Simulation summary

[DFT (r2SCAN)] Li₂CrHf₂S₆ [C2/m]: E_hull = 14 meV/atom, cohesive energy (E_coh) = 4.96 eV atom⁻¹, density = 4.84 g/cm^3, SOC-corrected formation energy = -1.587 eV atom⁻¹
[DFT (r2SCAN)] Rb4NaNp3O12 [Im-3m]: E_hull = 0.0 meV/atom, cohesive energy (E_coh) = 5.27 eV atom⁻¹, density = 6.49 g/cm^3, SOC-corrected formation energy = -2.748 eV atom⁻¹
[r2SCAN+rVV10] UBr₄F [I4/m]: E_hull = 9 meV/atom, cohesive energy (E_coh) = 4.02 eV atom⁻¹, density = 5.00 g/cm^3, SOC-corrected formation energy = -1.903 eV atom⁻¹
[r2SCAN+rVV10] Cd(NH₃)₂I₂ [C2/m]: E_hull = 0.0 meV/atom, cohesive energy (E_coh) = 3.06 eV atom⁻¹, density = 3.83 g/cm^3, SOC-corrected formation energy = -0.525 eV atom⁻¹; vs expt.: Cd(NH3)2I2 (phase not stated): formation enthalpy = -104 kcal/mol (298 K)
[r2SCAN+rVV10] NpBr₂F [R3m]: E_hull = 0.0 meV/atom, cohesive energy (E_coh) = 4.91 eV atom⁻¹, density = 6.66 g/cm^3, SOC-corrected formation energy = -2.650 eV atom⁻¹
[DFT (r2SCAN)] Cm(BF₄)₃ [P6₃/m]: E_hull = 0.0 meV/atom, cohesive energy (E_coh) = 5.43 eV atom⁻¹, density = 4.16 g/cm^3, total magnetization = 7 μB per formula unit, SOC-corrected formation energy = -3.361 eV atom⁻¹
[r2SCAN+U+rVV10] Na3MnBr6 [C2/c]: E_hull = 63 meV/atom, density = 3.54 g/cm^3
[r2SCAN+rVV10] MnN₂Cl₂ [C2/m]: E_hull = 5 meV/atom, cohesive energy (E_coh) = 4.15 eV atom⁻¹, density = 2.39 g/cm^3